DFT results

We ran DFT-LDA on SnRbKCl$_6$ (No. 156) (remark: doubtful) and found that its hole mass (harmonic mean over directions) is 1.282 m_e.
When GaNi$_3$Mg$_2$ (No. 194) is calculated with DFT (r2SCAN), the resistivity times mean free path along worst axis is 20.1 ×10⁻¹⁶ Ω m².
When CdTeF6 (R-3) is calculated with DFT (r2SCAN), the energy above hull is 107 meV/atom, the cohesive energy is 3.30 eV/atom, the density is 4.51 g/cm³ and the formation energy with spin-orbit coupling is -2.211 eV/atom.
We ran WC on Li3NdBi2 (P-3m1) and found that its net magnetic moment is 0.5 μB/atom.
When Sr$_3$Ba$_3$As$_4$P$_2$ (No. 189) (at a temperature of 600 K) is calculated with r2SCAN+rVV10, the frequency below which heat is carried in 100 nm grains (50%) is 53 cm-1 and the frequency below which heat is carried in 100 nm grains (90%) is 103 cm-1.
When LaTi(PO$_{4}$)$_{2}$ (C2) (T/K = 300) is calculated with r2SCAN+U, the cubic forces at classical thermal displacements percent of harmonic is 13, the four phonon percent of heat carrying phonons scattering is 10 and the tunnelling percent of conductivity is 11.
When rhombohedral Ca3SiO5 (R3m) is calculated with Boltzmann equation in r2SCAN, the share of the lattice thermal conductivity that is tunnelling between modes at 300 K by the Boltzmann equation in r2SCAN is 20.82 %, the ratio of the best direction's lattice thermal conductivity to the worst's at 300 K by the Boltzmann equation in r2SCAN is 1.11, the lattice thermal conductivity in its worst direction at 300 K by the Boltzmann equation in r2SCAN is 2.64 W/(m K), the mean width of the phonons, as a share of their frequency, at 300 K by the Boltzmann equation in r2SCAN is 2.76 % and the mean lattice thermal conductivity at 300 K by the Boltzmann equation in r2SCAN is 2.82 W/(m K).
When the $\mathrm{Mg_{Zn}}$ defect in alpha-ZnP$_2$O$_6$ (growth conditions giving the lowest defect formation energy) is calculated with r2SCAN with HSE06 band edges (remark: Its formation energy is below zero at every Fermi level, so either the crystal takes up this defect in bulk, or a competing phase that would limit it isn't listed), the formation energy with Fermi level in mid gap is -0.13 eV.
We ran PET-OMAD-S (machine-learned potential) on Be$_2$Hg$_2$SeTe$_3$ (No. 156) ((10$\bar{1}$0) plane strained biaxially by +0.8%) and found that its energy relative to the unstrained cell is 0.930 meV/atom and its mean in-plane stress, positive in tension is 0.713 GPa.
We ran HSE06+D3 on InCuBi$_2$O$_6$ (No. 2) and found that its calculated least direct gap is 2.98 eV and its density is 9.04 g/cm³.
When Sn$_2$PdMg$_2$ (No. 12) is calculated with DFT (r2SCAN), the colour CIELAB (L*) is 81, the colour CIELAB (a*) is -1, the colour CIELAB (b*) is -2 and the colour CIELAB (C*) is 3.
We ran DFT (r2SCAN) on V$_3$Te$_4$ (No. 12) (+3% shear, axes [100] and [010]) and found that its calculated band gap is 0.0 eV.